First-principles data

[r2SCAN+D3(BJ)] TlGaSTe (P3m1), +3% biaxial strain in the (0001) plane: ε_⊥ (normal to the (0001) plane) = -2.404 %
[r²SCAN] Ca1 F1 H1 O1 (R3m), +1.6% (0001) biaxial strain: ε_⊥ (normal to the (0001) plane) = -1.015 %